Compound	Symmetry	Functional	Basal-plane hole effective mass [m₀]
CuF6HgK	No. 149	r2SCAN	11